La3Sc2Mg3 (space group Immm) was studied in r2SCAN meta-GGA, where its avg. Bader vol. (La) equals 32.8 Å³, its avg. Bader vol. (Sc) equals 26.6 Å³ and its avg. Bader vol. (Mg) equals 28.3 Å³.

SrSnO$_2$ (space group Pmmn) was studied in r2SCAN+rVV10, where its avg. Bader vol. (Sr) equals 17.3 Å³, its avg. Bader vol. (Sn) equals 29.5 Å³ and its avg. Bader vol. (O) equals 17.6 Å³.

PtCu$_3$ (space group Pm$\bar{3}$m) was studied in r2SCAN meta-GGA, where its avg. Bader vol. (Pt) equals 17.7 Å³ and its avg. Bader vol. (Cu) equals 10.8 Å³.

Within r2SCAN meta-GGA, CaBi(BO$_3$)$_2$ (space group R$\bar{3}$) is found to have an avg. Bader vol. (Ca) of 11.9 Å³, an avg. Bader vol. (Bi) of 15.4 Å³, an avg. Bader vol. (B) of 1.6 Å³ and an avg. Bader vol. (O) of 15.2 Å³.